DFT results

With rSCAN, we obtain for tetragonal Ge2C (I-4m2, #119) a cell volume (12 atoms) of 180.9 Å³.
Calculations on orthorhombic Y2GaInN4 (Cmmm, #65) with r2SCAN meta-GGA yield a cell volume of 215.2 Å³, a number of formula units Z of 2 and a volume per atom of 13.45 Å³.
With DFT (PBEsol), we obtain for orthorhombic LuNbGe4 (Amm2, #38) (remark: doubtful: it relaxed to a cell whose proportions differ from the given one's by over 8%) a cell volume (12 atoms) of 211.3 Å³.
With DFT (PBEsol), we obtain for cubic barium yttrium niobate (Ba2YNbO6) (Fm-3m, #225) a cell volume (40 atoms) of 597.0 Å³ and a volume per atom of 14.92 Å³.